r2SCAN+rVV10 run on ruthenium(0001)/titanium dioxide (101) (anatase type) (remark: this method failed a lab check: a work of adhesion's change between two substrates) finished: work of separation = 1.38 J/m², work of adhesion (at most twice the metal's surface energy) = 1.38 J/m², contact angle = 125 degrees
r2SCAN+rVV10 run on Fddd TiSi2(111) on F-43m CdTe(110) (remark: this method failed a lab check: work of separation) finished: work of separation = 0.59 J/m²